DFT results

## trigonal LuY3O6 [P3m1, #156]
PBEsol results
cell volume: 130.6 Å³
number of formula units Z: 1
volume per atom: 13.06 Å³

## orthorhombic HfSi2O6 [C222, #21]
MACE-MPA-0 (machine-learned potential) results
unit-cell volume (Z = 2): 307.6 Å³

## Ag6AsPO8 [P23]
PBEsol results
unit cell volume (Z = 1): 219.6 Å³

## orthorhombic InAl2Y6Zn3 [Immm, #71]
r²SCAN results
unit cell volume: 567.7 Å³
number of formula units Z: 2
volume per atom: 23.65 Å³

## tetragonal GaZnMg4 [P4/mmm, #123]
SevenNet-0 (machine-learned potential) results
unit cell volume: 120.8 Å³
number of formula units Z: 1

## monoclinic InPt2Ba3 [P2_1/c, #14]
r²SCAN results
cell volume (24 atoms): 831.8 Å³

## orthorhombic Co2MoW2Ta [Fmm2, #42]
GAM results
cell volume: 344.5 Å³
number of formula units Z: 4

## Na2B29 [Imm2]
r²SCAN results
volume of the conventional unit cell (Z = 2): 498.5 Å³

## HfTiTe4 [P2/m]
r²SCAN+rVV10 results
conventional cell volume (6 atoms): 174.3 Å³

## LiSrAl2N3 [C2/m]
HSE06 results
unit cell volume (Z = 4): 337.7 Å³
volume per atom: 12.06 Å³

## orthorhombic ordered Sc4Pt3Sn0.5Ge0.5 [Fmm2, #42]
TM results
unit cell volume (64 atoms): 1209 Å³

## rhombohedral zirconium disulphide (ZrS2) [R-3m, #166]
r²SCAN+D3(BJ)+SOC results
cell volume V (hexagonal axes, 9 atoms): 209.4 Å³

## tetragonal ThCrN2H [P4_2/mnm, #136]
r²SCAN+rVV10 results
unit cell volume (Z = 4): 223.4 Å³

## ZrMoSi4C6 [Pmm2]
HSE06 results
unit-cell volume (12 atoms): 139.0 Å³

## B27-titanium monoboride
PET-MAD-S 1.6 (machine-learned potential) results
cell volume V (8 atoms): 85.12 Å³

## rhombohedral SbAsTeSe2 [R3m, #160]
r²SCAN+rVV10 results
conventional cell volume (hexagonal axes, 15 atoms): 402.3 Å³
volume per atom: 26.82 Å³